DFT results

| Formula | Symmetry | System | Theory | Remark | Result |
|---|---|---|---|---|---|
| Fe2Tm3Ge3 | Cmcm | - | r2SCAN | - | field gradient Vzz (Fe) 5.96 ×10²¹ V/m²; field gradient's asymmetry (Fe) 0.36 |
| Sr2BiScO6 | R-3 | - | r2SCAN | - | quadrupole coupling size (Bi) 24.4 MHz; highest NQR line (Bi) 4.06 MHz; field gradient Vzz (Sc) 0.90 ×10²¹ V/m²; field gradient's asymmetry (Sc) 0.00; quadrupole coupling size (Sc) 4.76 MHz; highest NQR line (Sc) 1.02 MHz |
| GaHf2Ge | P21/m | - | r2SCAN | - | states at the Fermi level per eV per atom of its element (Hf 5d) 0.60; states at the Fermi level per eV per atom of its element (Ga 4s) 0.005; states at the Fermi level per eV per atom of its element (Ga 4p) 0.086; states at the Fermi level per eV per atom of its element (Ge 4s) 0.005; states at the Fermi level per eV per atom of its element (Ge 4p) 0.062 |
| Ta2BaO6 | P-31m | actinium substitutional on barium (Ac_{Ba}) | the study of a defect in HSE06 (with r2SCAN's lattice and size correction) | - | defect's donor level by HSE06, below the conduction-band bottom 1.03 eV; defect's acceptor level by HSE06, above the valence-band top 4.94 eV; defect's deepest level by HSE06, from the nearer band edge 1.03 eV |
| γ-Sr2GeSe4 | - | lithium substitutional on strontium (Li_{Sr}), site 4b, x/a = 0.25, y/b = 0.19, z/c = 0.45 | r2SCAN+rVV10 with HSE06 band edges | further charges may be stable | transition level above valence band (0/-1) 0.63 eV; transition level below conduction band (0/-1) 2.07 eV |
| PtSc3Si3 | Pnma | - | r2SCAN | - | computed band gap with spin-orbit coupling 0.00 eV |
| CrTiLiNaSe4 | P2/m | superlattice period 1 + 1 | PBEsol | - | density of states within about 0.4 eV of the Fermi level 0.440 states/eV per atom; spin polarisation near the Fermi level 61.13 %; largest spin moment on one atom 2.848 μB |
| ordered Ba0.5Sr0.5F | R-3m | - | r2SCAN | - | lowest optical phonon at the zone centre (negative if imaginary) 75.07 cm⁻¹ |